Computed values

formula & symmetry & system & functional & remark & result \\
\hline
HfZr$_2$Si$_2$ & P4/mbm & - & DFT (r2SCAN) & - & Hf 5d PDOS per atom integrated over occupied states 3.0; Hf 5d-band center vs. E$_F$ (occupied states) -1.55 eV; Zr 4d PDOS per atom integrated over occupied states 3.2; Zr 4d-band center vs. E$_F$ (occupied states) -1.93 eV; Si 3p PDOS per atom integrated over occupied states 3.0; Si 3p-band center vs. E$_F$ (occupied states) -3.02 eV \\
VW$_7$ & P4/mmm & - & SCAN+rVV10 & - & near-Fermi-level density of states (DOS, window half-width ≈ 0.2 eV) 0.365 states/eV per atom \\
orthorhombic AlO$_2$H(100) on top of orthorhombic ScAlO$_3$(001) & - & - & r2SCAN+rVV10 with HSE06 band edges & - & valence band offset E$_v$(AlO$_2$H) − E$_v$(ScAlO$_3$) 0.161 eV; conduction band offset E$_c$(AlO$_2$H) − E$_c$(ScAlO$_3$) 1.48 eV \\
BaIn$_2$CrF$_8$ & P$\bar{1}$ & - & r2SCAN+U & - & magnitude of the In quadrupole coupling constant 443 MHz; highest ν$_{NQR}$(In) 73.4 MHz; electric field gradient V$_{zz}$ at Cr -2.07 ×10²¹ V/m²; η$_Q$(Cr) 0.51; magnitude of the Cr quadrupole coupling constant 7.50 MHz; highest ν$_{NQR}$(Cr) 3.91 MHz \\
C$_6$H$_6$Li$_2$O$_6$ & C2/m & - & r2SCAN+rVV10 and r2SCAN & - & conduction-band Fröhlich electron–phonon coupling constant 4.03; electron polaron binding energy 295 meV; hole Fröhlich coupling constant 7.26; average ħω_LO 68 meV \\
LiCoS$_4$ & P2$_1$/c & - & DFT (r2SCAN) & - & ⟨q$_{Bader}$⟩(Li) 0.88 e; ⟨q$_{Bader}$⟩(Co) 0.78 e; ⟨q$_{Bader}$⟩(S) -0.42 e \\
Pb$_4$Re$_6$O$_{19}$ & I23 & - & a learned potential, Reuss's bound at 300 K, on a structure that the potential relaxed and DFT didn't & - & Reuss-averaged bulk modulus B$_R$ at 300 K (ML potential) 126.5 GPa \\
B2O3 & Cc & - & G0W0 from r2SCAN & - & minimum over k of E$_c$(k) − E$_v$(k) in r2SCAN-based G0W0 10.32 eV; G₀W₀/r²SCAN gap difference E$_g$(direct) − E$_g$(fundamental) 0.07 eV \\
BaCa$_2$LaIn$_4$ & R$\bar{3}$m & - & DFT (r2SCAN) & - & formation enthalpy -0.6 eV per atom \\
TeI$_4$ & P$\bar{1}$ & - & r2SCAN+rVV10 & - & theoretical minimum vertical band gap in the presence of SOC 1.46 eV \\
monoclinic GaAlO3 & C2/m & interstitial Ga, in the growth that favours it most & r2SCAN with HSE06 band edges & further charges may be stable & defect formation energy ΔH$_D$,q (q = +1, E$_F$ = E$_V$) 2.47 eV \\
TiSiO$_4$ & P6$_3$mc & - & hybrid DFT (HSE06) & - & formation enthalpy -3.1 eV per atom \\
a-Sb$_3$Te$_2$ & - & - & r2SCAN+rVV10 & a learned potential made the glass & mass density (ρ) 6.00 g/cc \\
Ca$_3$MgO$_4$ & Cmmm & vacancy on the O sublattice, site multiplicity 4, Wyckoff letter h, frac. coords 0.26 0 0.5 & hybrid DFT (HSE06) & further charges may be stable & (2+/+) defect level above the top of the valence band 2.50 eV; (2+/+) defect level below the bottom of the conduction band 3.11 eV; (+/0) defect level above the top of the valence band 3.79 eV; (+/0) defect level below the bottom of the conduction band 1.82 eV \\
TiMnPdCd & Pmmm & +1.5% biaxial strain in the (010) plane & DFT-LDA & doubtful & near-Fermi-level density of states (DOS, window half-width ≈ 0.2 eV) 0.833 states/eV per atom; average Fermi velocity 2.612 10⁵ m/s; electron spin polarization in an energy window around E$_F$ -56.18 %; highest spin moment of any atom 2.282 μ_B \\
Rb$_3$Dy$_2$YS$_6$ & C2/m & - & r2SCAN+rVV10 shifted to the HSE06 gap & 4f levels left out & photon energy at which the direct absorption coefficient reaches 1 μm⁻¹ 3.89 eV; theoretical E$_{onset}$ − E$_g$ 0.68 eV; photon energy at which the direct absorption coefficient reaches 10 μm⁻¹ 3.96 eV; direct-transition absorption coefficient α(589 nm) 0.00 per μm; ideal solar cell efficiency for a 0.5 μm thick absorber with direct absorption only 0.1 % \\
Y$_6$InBiO$_2$ & Fm$\bar{3}$m & - & PET-OMAD-S (machine-learned potential) & - & lowest Γ-point phonon frequency excluding acoustic modes (imaginary reported as negative) 83.06 1/cm \\
HfNb$_2$TaC$_4$ & P2/m & - & r2SCAN+SOC & - & near-Fermi-level density of states (DOS, window half-width ≈ 0.2 eV) 0.326 states/eV per atom \\
hexagonal InGaO$_3$ & - & evaluated at temperature T = 300 K & DFT (r2SCAN) & - & median heat-carrier MFP 110 nm; median speed of heat-carrying phonons 3.4 km/s; median lifetime of the phonons responsible for heat conduction 27 ps \\
HfTa$_2$N & P4/nmm & - & Eliashberg theory (on r2SCAN's linear response, with PBEsol's spin-orbit correction) & - & Sommerfeld constant from r2SCAN with any spin-orbit coupling correction included 8.58 mJ/(mol K²); superconducting transition temperature from anisotropic Eliashberg theory in r2SCAN, including any correction for spin-orbit coupling 2.7 K; electron-phonon coupling parameter λ$_{el}$-ph 0.60; T$_c$ (isotropic Migdal–Eliashberg) 2.3 K; r2SCAN pairing gap variation over the Fermi surface, with spin-orbit correction if any 63 %; r2SCAN London penetration depth λ$_L$ in the clean limit, including any SOC correction 56 nm \\
ZnBeS$_2$ & I$\bar{4}$2d & hole-type charge carriers & r2SCAN + spin-orbit coupling & - & absolute Seebeck coefficient S(T = 900 K) at doping level N = 1e+18 cm⁻³ 746 uV/K; absolute Seebeck coefficient S(T = 900 K) at doping level N = 1e+19 cm⁻³ 548 uV/K; absolute Seebeck coefficient S(T = 900 K) at doping level N = 1e+20 cm⁻³ 352 uV/K; absolute Seebeck coefficient S(T = 900 K) at doping level N = 1e+21 cm⁻³ 169 uV/K \\
BiCu$_2$O$_4$ & I4$_1$/a & - & DFT (r2SCAN) & - & spacing between the uppermost valence band and the next one of like spin 0.30 eV \\
SbGaF$_6$ & R$\bar{3}$ & - & PET-MAD-S 1.6+D3(BJ) (machine-learned potential) & - & lowest Γ-point phonon frequency excluding acoustic modes (imaginary reported as negative) 117.5 1/cm \\
PaAmO$_4$ & P4/mmm & - & DFT (r2SCAN) & - & spacing between the uppermost valence band and the next one of like spin 0.07 eV \\
MnZrO3 & R-3 & - & DFT (r2SCAN) & - & elastic shear modulus 53 GPa; E 144 GPa \\
CaSnS$_2$ & P2$_1$/c & - & DFT (r2SCAN) & - & electric field gradient V$_{zz}$ at Ca 1.08 ×10²¹ V/m²; η$_Q$(Ca) 0.35; magnitude of the Ca quadrupole coupling constant 1.07 MHz; highest ν$_{NQR}$(Ca) 0.226 MHz; electric field gradient V$_{zz}$ at Sn -11.3 ×10²¹ V/m²; η$_Q$(Sn) 0.12 \\
FeCr$_3$Te$_6$ & P$\bar{3}$1c & - & r2SCAN with spin-orbit coupling, self-consistent & - & MCA constant K from self-consistent r2SCAN calculations 4.00 MJ/m³; MCA energy per magnetic atom calculated self-consistently with r²SCAN 1.570 meV \\
Ba$_2$HfS$_4$ & P2$_1$/m & - & r2SCAN+rVV10 & - & V/N 30 Å3/atom \\
BiRuO4 & Cmcm & - & DFT (r2SCAN) & - & convex hull distance ΔE$_{hull}$ 16 meV/atom; cohesive energy 4.50 eV per atom; calculated density 7.98 g/cc; formation energy with SOC -1.098 eV per atom \\
CaNiO$_3$ & P6$_3$mc & conduction-band electrons & r2SCAN+U + spin-orbit coupling & - & absolute Seebeck coefficient S(T = 900 K) at doping level N = 1e+18 cm⁻³ -868 uV/K; absolute Seebeck coefficient S(T = 900 K) at doping level N = 1e+19 cm⁻³ -673 uV/K; absolute Seebeck coefficient S(T = 900 K) at doping level N = 1e+20 cm⁻³ -475 uV/K; absolute Seebeck coefficient S(T = 900 K) at doping level N = 1e+21 cm⁻³ -277 uV/K \\
GaAl2B2Sb5 & R3m & - & DFT (r2SCAN) & - & lowest Γ-point phonon frequency excluding acoustic modes (imaginary reported as negative) 40.02 1/cm \\
MoIr$_5$ & P$\bar{6}$2m & - & DFT (r2SCAN) & - & elastic shear modulus 178 GPa; E 460 GPa; Poisson ratio 0.29; calculated density 20.4 g/cc; hydrostatic bulk modulus 367 GPa; universal anisotropic index 0.30 \\